Simulation summary

PBEsol gives Na6OSI2 (Fm-3m) an electron effective mass of 0.26 m₀.

r²SCAN+U gives Pd₃Mn₂O₈ (C2/m) an electron effective mass of 1.50 m₀.

r2SCAN gives PuCrZnO₆ (P3̄1c) an electron effective mass of 11.00 m₀.

r2SCAN predicts that TaInF₆ (R3̄) (remark: doubtful) has an electron effective mass of 3.30 m₀.

r2SCAN gives monoclinic HfF₄ an electron effective mass of 1.20 m₀.

r2SCAN predicts that MgHfF6 (Fm-3m) has an electron effective mass of 0.62 m₀.

r2SCAN gives BeGeP2 (I-42d) an electron effective mass of 0.41 m₀.

r²SCAN+D3(BJ) gives CdPSeS₂ (C2/m) an electron effective mass of 0.26 m₀.

r²SCAN+rVV10 predicts that Fr₄CmO₄ (C2/m) has an electron effective mass of 8.80 m₀.

PBEsol predicts that TaLaBa₂O₆ (P2₁/c) ([001], [010] shear strain component = +4.5%) has an electron effective mass of 0.83 m₀.

r²SCAN+rVV10 gives C₁₃H₁₀Cl₂O₃ (P1̄) an electron effective mass of 6.80 m₀.

mBJ predicts that Sc₂CS (R3m) has an electron effective mass of 0.43 m₀.

HSE06 predicts that RhAgRb₂Cl₆ (Fm3̄m) has an electron effective mass of 0.43 m₀.

r2SCAN gives RuMgBiO₆ (P3̄1c) an electron effective mass of 1.70 m₀.

r²SCAN+rVV10 gives In₂(N₂H₆)F₈·2H₂O (P1̄) an electron effective mass of 0.64 m₀.

r2SCAN gives Cu₂NaRbSe₂ (P3̄m1) an electron effective mass of 0.11 m₀.

r²SCAN+rVV10 gives CuBa₂AsO (P2₁/m) an electron effective mass of 0.62 m₀.

PBEsol gives AuCs₂Cl (R3̄m) an electron effective mass of 0.44 m₀.

r²SCAN+U gives MnGeO₄ (I4₁md) an electron effective mass of 1.00 m₀.

r²SCAN+rVV10 predicts that K₃RbCs₄Br₈ (R3̄m) has an electron effective mass of 0.39 m₀.

LDA predicts that BSeS (P1̄) (remark: doubtful) has an electron effective mass of 1.42 m₀.

r²SCAN+rVV10 predicts that α-Rb₂Te (Pnma) has an electron effective mass of 0.27 m₀.

r2SCAN predicts that GaAl₃Se₂S₂ (Pm) has an electron effective mass of 0.47 m₀.

r²SCAN+rVV10 gives C15H17Cl2NO (Cc) an electron effective mass of 2.20 m₀.